Calculated properties

According to r2SCAN, amorphous Ta51Ni49 (remark: a learned potential made the glass; this method failed its lab check) has a total thermal conductivity (600 K) of 10.0 W/(m K).
According to r2SCAN, amorphous Mg70Cu24Ag6 (remark: a learned potential made the glass; this method failed its lab check) has a total thermal conductivity (600 K) of 22.6 W/(m K).